Calculated properties

Task: estimate the r2SCAN result for orthorhombic Ca₂PdO₄(010) (Pbam) (Ca termination above O and, on the other side, O termination above Pd).
Answer: surface energy averaged over both terminations 1.37 J m-2, occupied surface-state level above the bulk VBM 0.23 eV and mean surface stress (fxx + fyy)/2 (tension positive) -0.4 N/m

Q: What does r2SCAN give for MgPd3B (C2)?
A: The D(EF) is 0.23 per eV per atom.

Task: estimate the r2SCAN result for tetragonal MgRhIn₅ (P4/mmm).
Answer: L* value 89, color coordinate a* 0.00, yellowness (b*) 2 and CIELAB chroma C* 2

Q: What does HSE06 give for rhombohedral KInC₂O₆ (R3̄) (biaxially strained by -0.8% in the (0001) plane)?
A: The atomic volume is 13.3 Å^3/atom.